Calculated properties

Task: estimate the DFT (PBEsol) result for a (001)-oriented film of AlCo$_{6}$Fe$_{5}$ (around 12 Å thick, {110} surface in the parent cubic setting, substitutional Ni on the outermost Co sites).
Answer: electron work function 4.85 eV

Q: What does DFT (r2SCAN) give for Y2Ni2In (P4/mbm)?
A: The ρ$_{calc}$ is 6.82 g/cc, the E$_{compound}$ − E$_{competing}$ phases is 35 meV per atom, the cohesion energy is 4.49 eV/atom and the Fermi-level density of states is 0.64 per eV per atom.

Q: What does DFT (r2SCAN) give for Er3Si5 on Si(001), with segregated N?
A: The interfacial energy is 0.53 J m⁻².

Task: estimate the r2SCAN+rVV10 result for C$_{18}$H$_{15}$N$_{3}$O (#4).
Answer: first-neighbor distance r(C–H) 1.08 angstrom, first-neighbor distance r(C–C) 1.21 angstrom, first-neighbor distance r(N–N) 1.30 angstrom, first-neighbor distance r(C–N) 1.34 angstrom and first-neighbor distance r(C–O) 1.35 angstrom

Task: estimate the r2SCAN+rVV10 result for C$_{10}$H$_{8}$N$_{8}$Pt (#15).
Answer: VB1–VB2 splitting 0.00 eV

Task: estimate the r2SCAN+U result for Mg$_{9}$O$_{24}$V$_{10}$ (#2).
Answer: computed Kane energy at the minimum direct band gap 0.00 eV, computed optical absorption edge minus bandgap 0.78 eV, birefringence Δn at 589 nm 0.486 and refractive index at 589 nm 1.86

In the lab, ZnS (phase not stated) shows a thermal conductivity of 27.2 W/(m K) (293 K). In the lab, ZnS (wurtzite, P63mc) shows a thermal conductivity of 27 W/(m K) (in the basal plane). In the lab, ZnS (zincblende, F-43m) shows a thermal conductivity of 0.26 W/(cm K) (300 K).
Task: estimate the DFT (PBEsol) result for 4H-ZnS (P63mc).
Answer: min. optical phonon freq. at Γ (imag. as negative) 56.89 1/cm, Tr(κ$_{L}$)/3 at room temperature 34.38 W/(m·K), κ$_{L}$ (⊥ c, 300 K) 34.91 W/(m·K), c-axis phonon thermal conductivity κ$_{ph}$ at room temperature 33.32 W/(m·K) and direction-averaged lattice contribution to the thermal conductivity at room temperature with every element isotopically pure 38.84 W/(m·K)

Task: estimate the DFT (r2SCAN) result for copper zinc silicon sulfide (#7).
Answer: elastic stiffness constant C$_{44}$ 36.6 GPa, elastic stiffness constant C$_{55}$ 34.0 GPa, elastic stiffness constant C$_{66}$ 32.3 GPa, elastic stiffness constant C$_{15}$ 0.1 GPa, elastic stiffness constant C$_{25}$ 0.2 GPa and elastic stiffness constant C$_{35}$ -0.2 GPa